First-principles data

According to DFT-PBEsol, Fe4Co3Ni in I4/mmm has a ρ of 8.684 g/cc, a mean nearest-neighbor separation of 2.417 Å, a lattice parameter along the a axis of 3.968 Å, a unit-cell parameter c of 11.15 Å and a ⟨d⟩ from the Co site to its 12 NNs of 2.547 Å.
According to DFT (r2SCAN), Tb2RuB6 in Pbam has a partial DOS of Tb 5d states at EF per eV and Tb atom of 0.19, a partial DOS of Ru 4d states at EF per eV and Ru atom of 0.14 and a partial DOS of B 2p states at EF per eV and B atom of 0.033.
According to r²SCAN+rVV10, Nd2Mg7 in R-3m (remark: 4f levels left out) has a calculated band gap of 0.00 eV.
At the hybrid DFT (HSE06) level, Pb3O4 in Pbam shows an electronic dielectric constant of 5.52, a refraction index of 2.35, a birefringence δ of 0.200, a below-gap reflectance of 0.162 and a clamped-ion polarisability of 17.1 Å³ per formula unit. In the lab, Pb3O4 (P42/mbc) shows a refractive index of 2.42 (at 589 nm). In the lab, Pb3O4 (tetragonal, P42/mbc) shows a size of the birefringence of 0.01 (at 589 nm).
At the r²SCAN+rVV10 level, an Ag(111) contact to single-layer MoSSe (Se side down) shows an energy per unit area to separate the interface into unrelaxed slabs of 0.681 J/m^2, an interfacial separation d_int of 2.80 Å, a contact work function of 4.58 eV and a vacuum level shift on adding the 2D layer of 0.394 eV.
According to DFT (LDA), SnZnTi6 in P4/mmm (-3% axial strain along [001] at fixed cross-section) has an electronic density of states near the Fermi level (within about 0.4 eV) of 1.321 states/eV per atom.
According to SevenNet-0 (machine-learned potential), Zn5S2SeTe2 in Cm (-1% isotropic strain within the (001) plane) (remark: without LO-TO splitting) has a highest-frequency Γ mode without LO–TO splitting of 255 1/cm.
At the DFT (r2SCAN) level, WCaSrBaO6 in P-1 shows an E_above_hull of 14 meV per atom, an atomisation energy per atom of 6.14 eV/atom, a ρ of 6.29 g/cc and an E_form (SOC) of -3.046 eV/atom.
According to DFT (r2SCAN), AgY3N (010) in Imma has a γ_surf of 1.18 J/m^2.
According to DFT (r2SCAN), amorphous SiO2/largely crystalline HfO2 with a mixed oxide layer of 50% Na and 50% Ti (remark: a learned potential made the glass) has a Vth shift of -0.970 V, a thickness increase of 1.994 Å and an E_form per cation w.r.t. crystalline oxide of -0.705 eV.
According to MACE-MPA-0 (machine-learned potential), W6PtRh in P4/mmm has a G_Hill of 70.87 GPa, a Hill-averaged Young's modulus of 196.2 GPa, an elastic tensor component C11 of 344.5 GPa, an elastic tensor component C12 of 253.7 GPa, an elastic tensor component C13 of 250.5 GPa and an elastic tensor component C33 of 347.7 GPa.
At the r²SCAN + spin-orbit coupling level, p-type carriers in β-PbO2 in P42/mnm (remark: The undoped crystal's own electrons and holes change the coefficient by 10 μV/K or more up to 10²⁰ per cm³ at 300 K, up to 10²¹ at 600 K and up to 10²¹ at 900 K, and the second set's often at heavier doping and lower temperature too. Those values, of which some even have their sign reversed, hang on the overlap, and on giving electrons and holes the same relaxation time. r2SCAN can close a real gap) shows a thermoelectric power (TEP) at 600 K with doping of 1e+18 per cubic centimetre of -21 μV/K, a thermoelectric power (TEP) at 600 K with doping of 1e+19 per cubic centimetre of -19 μV/K, a thermoelectric power (TEP) at 600 K with doping of 1e+20 per cubic centimetre of 4 μV/K and a thermoelectric power (TEP) at 600 K with doping of 1e+21 per cubic centimetre of 122 μV/K.